SrNiP (P63/mmc) by r2SCAN, for its lowest face → surface energy 0.94 J/m², work function 3.27 eV
Ga solute in (001)-oriented Si (+3% strain) in contact with H at Δμ = −0.4 eV by VASP (PBE) → surface energy 0.656 J/m², clearing potential -0.960 eV, mean surface stress 0.278 N/m, distance to a phase boundary 0.23 eV, segregation energy -0.455 eV
Si solute in (001)-oriented Ge (−2% strain) in contact with Sb at Δμ = −0.12 eV by VASP (PBE) → surface energy 0.322 J/m², clearing potential -0.616 eV, distance to a phase boundary 0.50 eV, segregation energy 0.0524 eV
Y2O2ICl (P4mm, no. 99) by r2SCAN+rVV10, for its lowest face → surface energy 0.16 J/m²